Calculated properties

## scheelite-type WSrO4, V(O) center, at the defect's most favorable μ limit
r²SCAN with HSE06 band edges results
remark: further charges may be stable
formation energy for EF in the middle of the band gap: 1.59 eV